DFT results

We ran r2SCAN+rVV10 on FeIn2Te3Se [P1, #1] and found that its electron band mass is 1.70 m0. We ran DFT (r2SCAN) on Gd3FeAlS7 [P63, #173] and found that its electron band mass is 5.70 m0. We ran DFT (PBEsol) on K2MgBr2I2 [I4/mmm, #139] and found that its electron band mass is 0.37 m0. We ran r2SCAN+rVV10 on Li2ZnAt4 [I-42m, #121] and found that its electron band mass is 0.27 m0.